Simulation summary

Sr2Ca2As2O (space group I4/mmm); r2SCAN+rVV10; electron density-of-states effective mass: 0.34 mₑ; conduction band effective density of states Nc at 300 K: 5e+18 cm⁻³; energy of the next conduction band above the lowest one: 1.02 eV; mh: 0.53 mₑ; mh* (DOS): 2.3 mₑ; Nv at 300 K: 8.6e+19 cm⁻³
BiBrS (space group Pnma); r2SCAN+rVV10; electron density-of-states effective mass: 1.6 mₑ; conduction band effective density of states Nc at 300 K: 4.9e+19 cm⁻³; energy of the next conduction band above the lowest one: 0.23 eV; mh: 3.0 mₑ; mh* (DOS): 9.7 mₑ; Nv at 300 K: 7.6e+20 cm⁻³
F₆FeHHg (space group P1); r2SCAN+U; electron density-of-states effective mass: 0.83 mₑ; conduction band effective density of states Nc at 300 K: 1.9e+19 cm⁻³; splitting between the lowest CB and the next like-spin CB: 0.24 eV; mh: 4.1 mₑ; mh* (DOS): 6.4 mₑ; Nv at 300 K: 4.1e+20 cm⁻³
Mn(N2H4)(SO4) (space group Pccn); r²SCAN; electron density-of-states effective mass: 10 mₑ; conduction band effective density of states Nc at 300 K: 8e+20 cm⁻³; splitting between the lowest CB and the next like-spin CB: 0.00 eV; mh: 9.3 mₑ; mh* (DOS): 6.0 mₑ; Nv at 300 K: 3.7e+20 cm⁻³
BrClGd₂O₂ (space group P4mm); r2SCAN+rVV10; electron density-of-states effective mass: 2.1 mₑ; conduction band effective density of states Nc at 300 K: 7.8e+19 cm⁻³; splitting between the lowest CB and the next like-spin CB: 0.14 eV; energy distance to the bottom of the conduction band of opposite spin: 0.07 eV; mh: 1.9 mₑ; mh* (DOS): 3.2 mₑ
Co₄MgO₈ (space group C2/m); r2SCAN+U; electron density-of-states effective mass: 9.5 mₑ; conduction band effective density of states Nc at 300 K: 7.3e+20 cm⁻³; splitting between the lowest CB and the next like-spin CB: 0.00 eV; mh: 3.9 mₑ; mh* (DOS): 5.2 mₑ; Nv at 300 K: 3e+20 cm⁻³
C₁₂H₁₆N₃O₂ (space group C2/c); r2SCAN+rVV10; electron density-of-states effective mass: 6.5 mₑ; conduction band effective density of states Nc at 300 K: 4.2e+20 cm⁻³; splitting between the lowest CB and the next like-spin CB: 0.00 eV; energy distance to the bottom of the conduction band of opposite spin: 0.51 eV; mh: 32 mₑ; mh* (DOS): 11 mₑ
Br₆CsLiTh (space group P3̄1c); r2SCAN+rVV10; electron density-of-states effective mass: 33 mₑ; conduction band effective density of states Nc at 300 K: 4.8e+21 cm⁻³; energy of the next conduction band above the lowest one: 0.00 eV; mh: 12 mₑ; mh* (DOS): 11 mₑ; Nv at 300 K: 9e+20 cm⁻³
GdMnO₆Te (space group C2/c); r2SCAN+U; electron density-of-states effective mass: 2.3 mₑ; conduction band effective density of states Nc at 300 K: 8.7e+19 cm⁻³; splitting between the lowest CB and the next like-spin CB: 0.01 eV; energy distance to the bottom of the conduction band of opposite spin: 1.10 eV; mh: 2.7 mₑ; mh* (DOS): 1.9 mₑ
C₉H₆S₂ (space group P1̄); r2SCAN+rVV10; electron density-of-states effective mass: 6.4 mₑ; conduction band effective density of states Nc at 300 K: 4e+20 cm⁻³; energy of the next conduction band above the lowest one: 0.22 eV; mh: 3.4 mₑ; mh* (DOS): 4.4 mₑ; Nv at 300 K: 2.3e+20 cm⁻³
CdCsF₆Y (space group Imma); r²SCAN; electron density-of-states effective mass: 0.59 mₑ; conduction band effective density of states Nc at 300 K: 1.1e+19 cm⁻³; energy of the next conduction band above the lowest one: 2.24 eV; mh: 2.8 mₑ; mh* (DOS): 4.3 mₑ; Nv at 300 K: 2.2e+20 cm⁻³
Co₃Mg₂O₈ (space group P1̄); r2SCAN+U; electron density-of-states effective mass: 9.0 mₑ; conduction band effective density of states Nc at 300 K: 6.8e+20 cm⁻³; splitting between the lowest CB and the next like-spin CB: 0.06 eV; mh: 9.6 mₑ; mh* (DOS): 15 mₑ; Nv at 300 K: 1.4e+21 cm⁻³
Al₅In₃O₁₂ (space group Ia3̄d); r²SCAN; electron density-of-states effective mass: 0.31 mₑ; conduction band effective density of states Nc at 300 K: 4.3e+18 cm⁻³; energy of the next conduction band above the lowest one: 1.91 eV; mh: 14 mₑ; mh* (DOS): 21 mₑ; Nv at 300 K: 2.4e+21 cm⁻³
C₅H₇Br₃N₂ (space group P2₁/c); r2SCAN+rVV10; electron density-of-states effective mass: 5.6 mₑ; conduction band effective density of states Nc at 300 K: 3.3e+20 cm⁻³; energy of the next conduction band above the lowest one: 0.00 eV; mh: 14 mₑ; mh* (DOS): 13 mₑ; Nv at 300 K: 1.1e+21 cm⁻³
K2TlRhCl6 (space group R-3); r2SCAN+rVV10; electron density-of-states effective mass: 4.7 mₑ; conduction band effective density of states Nc at 300 K: 2.5e+20 cm⁻³; energy of the next conduction band above the lowest one: 0.00 eV; mh: 3.8 mₑ; mh* (DOS): 8.3 mₑ; Nv at 300 K: 6e+20 cm⁻³
GdRb₂Se₄Y (space group P3̄m1); r2SCAN+rVV10; electron density-of-states effective mass: 1.2 mₑ; conduction band effective density of states Nc at 300 K: 3.1e+19 cm⁻³; splitting between the lowest CB and the next like-spin CB: 0.03 eV; mh: 0.95 mₑ; mh* (DOS): 2.8 mₑ; Nv at 300 K: 1.2e+20 cm⁻³
CeCsLiTe₃ (space group P2₁/m); r2SCAN+rVV10; electron density-of-states effective mass: 28 mₑ; conduction band effective density of states Nc at 300 K: 3.7e+21 cm⁻³; energy of the next conduction band above the lowest one: 0.00 eV; mh: 3.4 mₑ; mh* (DOS): 4.4 mₑ; Nv at 300 K: 2.3e+20 cm⁻³
OSeZn₂ (space group I4̄2d); r²SCAN; electron density-of-states effective mass: 0.14 mₑ; conduction band effective density of states Nc at 300 K: 1.3e+18 cm⁻³; energy of the next conduction band above the lowest one: 2.51 eV; mh: 1.9 mₑ; mh* (DOS): 5.1 mₑ; Nv at 300 K: 2.9e+20 cm⁻³
CrH₆K₃O₆ (space group R3̄c); r2SCAN+U; electron density-of-states effective mass: 0.58 mₑ; conduction band effective density of states Nc at 300 K: 1.1e+19 cm⁻³; splitting between the lowest CB and the next like-spin CB: 0.68 eV; mh: 39 mₑ; mh* (DOS): 26 mₑ; Nv at 300 K: 3.4e+21 cm⁻³
S₃Ta₂ (space group P6₃22); r²SCAN; electron density-of-states effective mass: 1.4 mₑ; conduction band effective density of states Nc at 300 K: 4.3e+19 cm⁻³; splitting between the lowest CB and the next like-spin CB: 0.38 eV; mh: 0.65 mₑ; mh* (DOS): 0.80 mₑ; Nv at 300 K: 1.8e+19 cm⁻³
C₁₀H₂F₄O₂S (space group P1̄); r2SCAN+rVV10; electron density-of-states effective mass: 1.6 mₑ; conduction band effective density of states Nc at 300 K: 4.8e+19 cm⁻³; energy of the next conduction band above the lowest one: 0.48 eV; mh: 7.1 mₑ; mh* (DOS): 7.5 mₑ; Nv at 300 K: 5.2e+20 cm⁻³
SnSe2 (space group Fd-3m); r2SCAN+rVV10; electron density-of-states effective mass: 0.75 mₑ; conduction band effective density of states Nc at 300 K: 1.6e+19 cm⁻³; energy of the next conduction band above the lowest one: 0.00 eV; mh: 0.66 mₑ; mh* (DOS): 5.1 mₑ; Nv at 300 K: 2.9e+20 cm⁻³
NaCaFe2Cl8 (space group P-1); r2SCAN+U+rVV10; electron density-of-states effective mass: 8.0 mₑ; conduction band effective density of states Nc at 300 K: 5.6e+20 cm⁻³; splitting between the lowest CB and the next like-spin CB: 1.63 eV; mh: 31 mₑ; mh* (DOS): 12 mₑ; Nv at 300 K: 1e+21 cm⁻³
Br₃RbTl₂ (space group Immm); r2SCAN+rVV10; electron density-of-states effective mass: 1.6 mₑ; conduction band effective density of states Nc at 300 K: 5.1e+19 cm⁻³; energy of the next conduction band above the lowest one: 0.35 eV; mh: 0.89 mₑ; mh* (DOS): 2.5 mₑ; Nv at 300 K: 1e+20 cm⁻³
Bi₂Na₃Se₆Y (space group C2/m); r2SCAN+rVV10; electron density-of-states effective mass: 1.2 mₑ; conduction band effective density of states Nc at 300 K: 3.2e+19 cm⁻³; energy of the next conduction band above the lowest one: 0.69 eV; mh: 0.58 mₑ; mh* (DOS): 1.0 mₑ; Nv at 300 K: 2.6e+19 cm⁻³
BaCsSe₄V (space group P2₁/m); r2SCAN+rVV10; electron density-of-states effective mass: 4.3 mₑ; conduction band effective density of states Nc at 300 K: 2.2e+20 cm⁻³; energy of the next conduction band above the lowest one: 0.00 eV; mh: 1.1 mₑ; mh* (DOS): 2.1 mₑ; Nv at 300 K: 7.4e+19 cm⁻³
C₄H₇N₉ (space group P2₁/c); r2SCAN+rVV10; electron density-of-states effective mass: 9.1 mₑ; conduction band effective density of states Nc at 300 K: 6.9e+20 cm⁻³; energy of the next conduction band above the lowest one: 0.00 eV; mh: 32 mₑ; mh* (DOS): 21 mₑ; Nv at 300 K: 2.4e+21 cm⁻³
Ba₄SrTe₅ (space group R3̄m); r2SCAN+rVV10; electron density-of-states effective mass: 0.97 mₑ; conduction band effective density of states Nc at 300 K: 2.4e+19 cm⁻³; energy of the next conduction band above the lowest one: 0.38 eV; mh: 0.73 mₑ; mh* (DOS): 1.2 mₑ; Nv at 300 K: 3.2e+19 cm⁻³
Na2BCl5 (space group Cm); r2SCAN+rVV10; electron density-of-states effective mass: 11 mₑ; conduction band effective density of states Nc at 300 K: 9.8e+20 cm⁻³; energy of the next conduction band above the lowest one: 1.15 eV; mh: 11 mₑ; mh* (DOS): 13 mₑ; Nv at 300 K: 1.2e+21 cm⁻³
Cs2Zr7CCl18 (space group R-3); r2SCAN+rVV10; electron density-of-states effective mass: 7.3 mₑ; conduction band effective density of states Nc at 300 K: 5e+20 cm⁻³; splitting between the lowest CB and the next like-spin CB: 0.20 eV; mh: 17 mₑ; mh* (DOS): 7.6 mₑ; Nv at 300 K: 5.3e+20 cm⁻³
Mo₂O₈SmTl (space group P4/nnc); r²SCAN; electron density-of-states effective mass: 2.2 mₑ; conduction band effective density of states Nc at 300 K: 8e+19 cm⁻³; energy of the next conduction band above the lowest one: 0.00 eV; mh: 2.3 mₑ; mh* (DOS): 4.6 mₑ; Nv at 300 K: 2.5e+20 cm⁻³
As₂Ba₆I₃Rh (space group C2/m); r2SCAN+rVV10; electron density-of-states effective mass: 2.3 mₑ; conduction band effective density of states Nc at 300 K: 8.8e+19 cm⁻³; energy of the next conduction band above the lowest one: 0.23 eV; mh: 9.2 mₑ; mh* (DOS): 14 mₑ; Nv at 300 K: 1.3e+21 cm⁻³